Computed values

Q: What does GAM give for Ti4TaCrC4 (P3m1) (remark: another spin order may be lower)?
A: The magnetic moment per formula unit is 1.90 μB.

Q: What does DFT-r2SCAN give for magnesium metastannate (MgSnO3) (P-31c)?
A: The total spin moment per formula unit is 0.00 μB.